Calculated properties

Task: estimate the r2SCAN result for YbNaAs2O7 in C2.
Answer: sizes of spin moments (with spin-orbit coupling, Yb) 0.87 μB and net spin moment (with spin-orbit coupling) 0.92 μB per formula unit

Q: What does r2SCAN+rVV10 give for Cs3PaU2As6 in C2/m?
A: The sizes of spin moments (with spin-orbit coupling, U) is 1.48 μB.